Calculated properties

Q: What does LAK give for B2 ScAg (space group Pm-3m, #221)?
A: The cell volume is 42.31 Å³ and the number of atoms in the cell is 2.

Task: estimate the r²SCAN result for CaPb2UO6 (space group P21/c).
Answer: cell volume (20 atoms) 314.6 Å³

Task: estimate the PBEsol result for SiGe5P8 (space group Pm).
Answer: volume of the unit cell 316.5 Å³ and number of atoms in the cell 14

Task: estimate the PBEsol result for V2GaC (space group R3m).
Answer: volume of the unit cell (hexagonal axes) 138.8 Å³ and number of atoms in the cell 12

Q: What does PBEsol give for CaZn2P2 (space group P-3m1, #164)?
A: The volume of the conventional unit cell is 92.46 Å³ and the number of atoms in the cell is 5.

Task: estimate the r²SCAN result for SmMn2O5 mullite.
Answer: volume of the conventional unit cell 359.7 Å³ and number of formula units Z 4

Task: estimate the r²SCAN result for 211 MAX phase V2AlC.
Answer: unit cell volume 94.56 Å³ and number of formula units Z 2

Task: estimate the r²SCAN result for Fe5Al3 (space group Pmmm).
Answer: cell volume (Z = 1) 100.0 Å³